DFT results

orthorhombic K₂S₃ (Cmc2₁, #36), conduction electrons
functional: HSE06+SOC
Seebeck coefficient at 600 K (doping 1e+18 per cm³): -583 μV/K
Seebeck coefficient at 600 K (doping 1e+19 per cm³): -386 μV/K
Seebeck coefficient at 600 K (doping 1e+20 per cm³): -198 μV/K
Seebeck coefficient at 600 K (doping 1e+21 per cm³): -55 μV/K

orthorhombic Ca₃GeF₂ (Cmcm, #63)
functional: DFT (PBEsol)
remark: doubtful
static permittivity: 25.7

monoclinic Mo₆W₃Nb₂ (C2/m, #12)
functional: r2SCAN meta-GGA
colour CIELAB (L*): 81
colour CIELAB (a*): 1
colour CIELAB (b*): 1
colour CIELAB (C*): 2

orthorhombic ordered Cd₀.₅Zn₀.₅Se (Pmn2₁, #31), Cd vacancy
functional: r2SCAN+rVV10 with HSE06 band edges
remark: further charges may be stable
emission width at 300 K (electron capture at charge -1): 0.29 eV

tetragonal CuAl₂Ta (P4/mmm, #123)
functional: DFT (PBEsol)
lowest optical phonon at the zone centre (negative if imaginary): 129.2 cm⁻¹
resistivity from phonons at 300 K (in the basal plane): 8.357 μΩ cm
resistivity from phonons at 300 K (along c): 6.622 μΩ cm
electron-phonon coupling constant λ: 0.161
electrons' mean free path at 300 K: 21.32 nm

Na4ReN3 (Cc)
functional: r2SCAN meta-GGA
computed least direct gap: 2.98 eV
computed band gap with spin-orbit coupling: 2.86 eV

InAlAs₂ (001) covered by IrSi
functional: r2SCAN with HSE06 band edges
remark: this method failed a lab check: a barrier's change between two contacts on one III–V crystal; this method failed a lab check: a barrier's change between two nitrides or other such compounds on Si or Ge
electron barrier: 0.52 eV
hole barrier: 0.84 eV

Co3Mn3Sb2O16 (P1)
functional: r2SCAN+U
electron density of states mass: 16 m_e
effective density of conduction states at 300 K: 1.7e+21 per cm³
distance to the next conduction band of its spin: 0.07 eV
hole mass: 23 m_e
hole density of states mass: 13 m_e
effective density of valence states at 300 K: 1.2e+21 per cm³

SiC (110) [F4̄3m] covered by FeNi₃ (110)
functional: r2SCAN+rVV10
remark: this method failed a lab check: work of separation
work of separation: 3.63 J/m²

tetragonal InKI₂ (P4/mmm, #123)
functional: r2SCAN+rVV10
energy above hull: 30 meV/atom
cohesive energy: 2.70 eV/atom
density: 4.05 g/cm³
formation energy with spin-orbit coupling: -1.062 eV/atom

monoclinic Ni₂Au₂TeO₆ (C2/m, #12), on the lattice of Ag2Ni2TeO6
functional: PBEsol+DMFT
largest lasting moment of a d shell in the paramagnet: 1.854 μB
largest instantaneous moment of a d shell: 1.899 μB

CuRhAsO6 (P-31c), at 300 K
functional: r2SCAN meta-GGA
lattice thermal conductivity within one 100 nm grain (a): 7.2 W/(m K)
lattice thermal conductivity within one 100 nm grain (b): 7.2 W/(m K)
lattice thermal conductivity within one 100 nm grain (c): 4.0 W/(m K)

hexagonal In₂CaP₂ (P6₃/mmc, #194)
functional: HSE06 hybrid DFT
computed least direct gap: 1.29 eV
computed band gap with spin-orbit coupling: 1.13 eV
density: 4.45 g/cm³
energy above competing phases: -56 meV/atom

trigonal Sr₃Ga₃Ge₂TaO₁₄ (P321, #150)
functional: r2SCAN meta-GGA
remark: signs depend on the cell's orientation
ions' part of the Pockels coefficient (r11): 0.28 pm/V
ions' part of the Pockels coefficient (r41): 0.25 pm/V

tetragonal Rh₂MoMg (P4/mmm, #123), Cd atom occupying a Mg lattice site, 1 in 8
functional: r2SCAN meta-GGA
density of states within about 0.4 eV of the Fermi level: 0.634 states/eV per atom

monoclinic Ga₃CuHf₂ (Cm, #8)
functional: r2SCAN meta-GGA
reflectance (450 nm): 49 %
reflectance (550 nm): 47 %
reflectance (633 nm): 48 %
reflectance (650 nm): 48 %